Computed values

1. LaSbOTe2 (space group P4/nmm): r2SCAN+rVV10 mean Bader charge (La) 2.02 e, mean Bader charge (Sb) 0.59 e, mean Bader charge (O) -1.36 e, mean Bader charge (Te) -0.63 e
2. AgCuAl2Te4 (space group I-4), Te vacancy: HSE06 transition level above valence band (+2/0) 0.32 eV, transition level below conduction band (+2/0) 1.80 eV, transition level above valence band (0/-1) 1.18 eV, transition level below conduction band (0/-1) 0.94 eV, transition level above valence band (-1/-2) 1.59 eV, transition level below conduction band (-1/-2) 0.53 eV